Computed values

HSE06 predicts that AuMg2GaO4 (I-42m) has a theoretical band gap of 1.3 eV.
r2SCAN gives HfSb (P2_13) a volume of 22 Å³ per atom.
r2SCAN predicts that the 99Ru Mössbauer spectrum of Ba3NiRuSbO9 (P-3m1) has an isomer shift against Ru metal (Ru) of -0.01 mm/s, a quadrupole coupling (Ru) of -0.07 mm/s, a field gradient Vzz (Ru) of -0.92 ×10²¹ V/m² and a field gradient's asymmetry (Ru) of 0.11.
r2SCAN predicts that cadmium(II) oxide (P6_3/mmc) has a hole mass (in the ab plane) of 3.2 m_e and a hole mass (along c) of 0.46 m_e.
HSE06 predicts that TlTiSnCl6 (C2/c) has a sizes of the largest moments within atomic spheres (Ti) of 0.82 μB.
r2SCAN gives W2Co21B6 (Fm-3m) a reflectance (450 nm) of 55 %, a reflectance (550 nm) of 57 %, a reflectance (633 nm) of 60 % and a reflectance (650 nm) of 60 %.
r²SCAN+rVV10 gives ScI2Br (Immm) an energy above hull of 60 meV/atom, a cohesive energy of 3.70 eV/atom, a density of 4.47 g/cm³ and a formation energy with spin-orbit coupling of -1.536 eV/atom.
r²SCAN with HSE06 band edges gives Va_Hf in orthorhombic strontium hafnate (Pnma) (remark: further charges may be stable) a transition level above valence band (0/-3) of 1.66 eV and a transition level below conduction band (0/-3) of 4.20 eV.